Simulation summary

rhombohedral TiRu5Si4 [R-3m, #166]
functional: r²SCAN
total spin moment per formula unit: 0.00 μB